Calculations on the Li-Cu-Sn compound LiCuSn in P63/mmc with DFT (PBEsol) yield an atomic volume of 16.4 Å3/atom. With DFT (r2SCAN), we obtain for ScCu2Si2 (scandium copper silicide) in I4/mmm an atomic volume of 14.5 Å3/atom.